Calculations on aluminium sulphide (Al2S3) [#9] with DFT (r2SCAN) yield a constant-volume heat capacity at 50 K of 20.0 J/(mol K), a constant-volume heat capacity at 100 K of 49.5 J/(mol K), a constant-volume heat capacity at 200 K of 87.0 J/(mol K), a constant-volume heat capacity at 298 K of 104.0 J/(mol K), a constant-volume heat capacity at 600 K of 119.0 J/(mol K) and a constant-volume heat capacity at 1000 K of 122.5 J/(mol K). When Al2S3 (P61) is measured, the heat capacity is 105.1 J/(mol K) (single crystal, 298 K).